Calculated properties

magnesite (MgCO₃) by r2SCAN+U => total spin moment per formula unit 0.00 μB
tetragonal Cr₂B by DFT-PBEsol => total spin moment per formula unit 0.00 μB
GdNiSn (P63/mmc) by DFT-PBEsol (remark: another spin order may be lower) => total spin moment per formula unit 7.04 μB
FeB₂ (Pnma) by DFT-PBEsol => total spin moment per formula unit 0.00 μB